DFT results

Crystal	Space group	Functional	Result
triclinic Ti2GeO2	P1	DFT-r2SCAN	volume of the conventional unit cell (75 atoms) 929.2 Å³; volume per atom 12.39 Å³
cubic Mn15Ni16Zn	Fm-3m	DFT-r2SCAN	unit cell volume (128 atoms) 1585 Å³
rhombohedral K4SeS2	R-3m	r2SCAN+rVV10	cell volume V (hexagonal axes) 749.5 Å³; number of atoms in the cell 21
NaB5N5(PF6)	P1	r2SCAN+rVV10	unit cell volume 417.6 Å³; number of formula units Z 2